Simulation summary

Crystal & Space group & Case & Method & Result \\
\hline
CaLa3Pd12 & P4/mmm & - & r²SCAN & ρλ along the worst axis 26.4 ×10⁻¹⁶ Ω m² \\
Cl7Nb3O5Rb2 & C2/c & - & r²SCAN & bulk modulus B_0 34 GPa \\
KTaF6 & Fm-3m & - & PBEsol & total (electronic + ionic) dielectric constant 3.5 \\
C8Sc3Ti5 & R-3m & fixed Sc3Ti5N8 cell & r²SCAN & ⟨d_NN⟩ 2.139 angstrom; average nearest-neighbor distance at the 6-coordinate C site 2.166 angstrom \\